Within GGA-PBEsol, Cd2SnSiBi4 (I-42m) is found to have a unit cell volume of 564.0 Å³, a number of formula units Z of 2 and a volume per atom of 35.25 Å³.